First-principles data

Ta2PtSe7(100) surface in C2/m, terminated by Se over Se and Se by r²SCAN+rVV10 -> outward shift δz of outer Se atoms with respect to mid-slab -0.02 Å
NbCoP in P-62m by DFT (PBEsol) -> density of electronic states g(E) within roughly 0.2 eV on either side of the Fermi level 0.789 states/eV per atom, G_VRH 123.6 GPa, aggregate Young's modulus Y (VRH) 318.7 GPa, C11 405.5 GPa, C12 174.3 GPa, C13 183.5 GPa